Computed values

Sr₂Zn₃Ga₄Ge [P-4m2], neutral Ge-on-Zn antisite defect (5-fold site), 30-atom simulation cell | HSE06 | electronic density of states near the Fermi level (within about 0.4 eV) 0.263 states/eV per atom
Y6In3O2 [I4/mmm] | PBEsol | electronic density of states near the Fermi level (within about 0.4 eV) 0.543 states/eV per atom | G_VRH 32.04 GPa | modulus of elasticity (Hill average) 83.64 GPa | second-order elastic constant C11 115.2 GPa | second-order elastic constant C12 56.39 GPa | second-order elastic constant C13 48.74 GPa